Calculated properties

According to r²SCAN, NbSn₄ (space group No. 121) has a conventional cell volume of 252.5 Å³ and a number of atoms in the cell of 10.
According to HSEsol, tetragonal Fe₂B (space group No. 140) has a volume of the unit cell of 110.3 Å³, a number of atoms in the cell of 12 and a volume per atom of 9.191 Å³.
At the r²SCAN level, Y₆NiSi₂ (space group No. 189) shows a unit cell volume (Z = 1) of 223.2 Å³.
At the GGA-PBE level, Si (space group No. 12) shows a volume of the unit cell (16 atoms) of 340.0 Å³ and a volume per atom of 21.25 Å³.
At the MS0 level, Nb₂Mo₅ (space group No. 166) shows a conventional cell volume (hexagonal axes, 21 atoms) of 338.6 Å³.
At the vdW-DF2 level, cubic perovskite CsCaCl₃ shows a volume of the conventional unit cell (Z = 1) of 164.5 Å³.
According to HSE06, LaScNi₂Ga₂ (space group No. 12) has a unit cell volume of 221.2 Å³, a number of formula units Z of 2 and a volume per atom of 18.43 Å³.
At the r²SCAN level, Sr₂IrPtSi₂ (space group No. 115) shows a volume of the conventional unit cell of 147.8 Å³ and a number of formula units Z of 1.